Simulation summary

r²SCAN gives ScZn₂Al₂ in I4/mmm an ε′(633 nm) of 2.5 and an optical dielectric constant (imaginary part, 633 nm) of 27. r²SCAN gives La in place of Ni at the interface of NiSi(100) on Si(111) (1.3×10¹⁴ per cm²) (remark: another sort of site lies lower; the contact is strongly strained; an idealized interface; this method failed its lab check) an energy to transfer the dopant from the NiSi interior to the interface of -2.59 eV. r²SCAN gives Fe₃CoAl₄ in P4/mmm a total magnetic moment per atom of 0.1 μ_B/atom. r²SCAN+rVV10 predicts that NaAgSnCl6 in P-31c has a V/N of 24 Å^3/atom. r²SCAN with HSE06 band edges gives V_Sr in strontianite (strontium carbonate) (in the growth that favours it most) (remark: further charges may be stable) a defect formation energy of the -1 charge state for EF at the valence band edge of 4.38 eV and a defect formation energy of the -2 charge state for EF at the valence band edge of 6.74 eV. MACE-MPA-0 (machine-learned potential) gives Ni2Fe3Co2 in Imm2 a formation energy from the elements of 0.0 eV per atom. r²SCAN+rVV10 gives RbLiSiAs₂ in C2/m a principal component of the electric field gradient at the rubidium site of 3.50 ×10²¹ V/m², a ηQ(Rb) of 0.39, an abs(CQ) for Rb of 11.3 MHz, a frequency of the uppermost Rb NQR line of 5.79 MHz, a principal component of the electric field gradient at the lithium site of -0.082 ×10²¹ V/m² and a ηQ(Li) of 0.24. r²SCAN predicts that Ca₂IrAl₃ in P6₃/mmc has an average Bader volume per Ca atom of 13.7 Å3, an average Bader volume per Ir atom of 39.2 Å3 and an average Bader volume per Al atom of 16.8 Å3.